DFT results

## O3STiTl4 [P21/m, No. 11]
r2SCAN+rVV10 results
net moment per formula unit: 0.00 μB

## CoMnSe2 [Pna21, No. 33]
r²SCAN results
magnetic moment per formula unit: 2.0 μB

## MoO5V [P4/n, No. 85]
LDA results
remark: other calculations of this phase find no net moment
magnetic moment: 0.73 μB/formula unit

## HfMnSc2Se6 [P63/mcm, No. 193]
r2SCAN+rVV10 results
remark: the magnetic order is undecided
net moment: 4.69 μB/formula unit